First-principles data

r²SCAN predicts that Nb$_2$VSe$_4$ (C2/m) has a net magnetization of 0.00 μB/atom. HSE06 gives Pb$_2$MnO$_3$ (P$\bar{3}$m1) (remark: doubtful: the result may owe much to the strain of another method's geometry) a net magnetization of 0.71 μB/atom. HSEsol gives FeCo2Ni2 (R3m) (-1.5% biaxial strain in the (0001) plane) (remark: doubtful: the run may have ended in a false, metastable or unconverged electronic or spin state) a net magnetization of 1.66 μB/atom. r²SCAN gives BaCeO3 (Pnma) a net magnetization of 0.00 μB/atom. r²SCAN gives Ca$_2$Ir$_3$O$_8$ (R$\bar{3}$m) a net magnetization of 0.08 μB/atom. vdW-DF2 gives the (110) face of CoNiZn$_2$ (Fm$\bar{3}$m) (4.0 Å film) a net magnetization of 0.26 μB/atom. rev-vdW-DF2 gives MnRuCl$_6$ (C2/m) a net magnetization of 0.71 μB/atom. r²SCAN gives CoAgNi4Ga2 (I4/mmm) a net magnetization of 0.28 μB/atom. r²SCAN+rVV10 gives C8H10N4NiO6 (P21/c) a net magnetization of 0.07 μB/atom. HSE12s predicts that TbYCuInC (Pmmm) (3 + 3 superlattice) has a net magnetization of 1.25 μB/atom. r²SCAN+U predicts that RbMn$_3$O$_6$ (C2/m) has a net magnetization of 0.00 μB/atom. r²SCAN predicts that Ir$_2$Si$_3$ (Pmn2$_1$) has a net magnetization of 0.00 μB/atom. r²SCAN+U gives SrCa2N2 (Pbcn) a net magnetization of 0.00 μB/atom. r²SCAN+rVV10 gives NbTe$_2$Se$_2$ (C2/c) a net magnetization of 0.00 μB/atom. r²SCAN predicts that Pd$_2$NiGa (Fm$\bar{3}$m) has a net magnetization of 0.00 μB/atom. HSE06 gives Ca$_9$Mg$_2$Si$_2$Te$_7$ (I4/mmm) a net magnetization of 0.00 μB/atom. r²SCAN gives YFeGe$_2$ (P2$_1$/m) a net magnetization of 0.00 μB/atom. PBEsol predicts that IrNi$_6$ (R$\bar{3}$m) has a net magnetization of 0.55 μB/atom. HSE06 predicts that MnFeF$_5$ (C2/c) has a net magnetization of 0.00 μB/atom. r²SCAN gives BaCuMgF$_7$ (P2$_1$/c) a net magnetization of 0.00 μB/atom. PBEsol predicts that the (001) face of Mn$_2$Pd$_3$Au$_6$ (C2/m) (9.8 Å film) has a net magnetization of 0.84 μB/atom. r²SCAN predicts that Ba2Fe3PdAs4 (Ibam) has a net magnetization of 0.00 μB/atom. HSE06 gives ScNb$_3$O$_6$ (P6$_3$/mcm) a net magnetization of 0.00 μB/atom. r²SCAN predicts that Tl$_2$Th$_2$O$_5$ (C2/m) has a net magnetization of 0.00 μB/atom. r²SCAN gives TaNi$_9$Ga$_2$ (P4/mmm) a net magnetization of 0.07 μB/atom. r²SCAN gives Mn4Co8Ge3P (Pm-3m) a net magnetization of 1.35 μB/atom. PBEsol predicts that the (11-20) surface of Co2Cu3Al2 (R3m) (3.9 Å film) has a net magnetization of 0.46 μB/atom. r²SCAN gives TlOs(PO$_4$)$_2$ (P$\bar{3}$) a net magnetization of 0.00 μB/atom. WC gives Hf$_2$ZrVO$_8$ (P$\bar{4}$2m) a net magnetization of 0.08 μB/atom. r²SCAN+rVV10 predicts that MnNb2Se6 (C2/m) has a net magnetization of 0.00 μB/atom. r²SCAN+rVV10 gives FeScAlCrTe$_6$ (P$\bar{1}$) a net magnetization of 0.00 μB/atom. r²SCAN predicts that AlSnF$_5$ (P2$_1$) has a net magnetization of 0.00 μB/atom.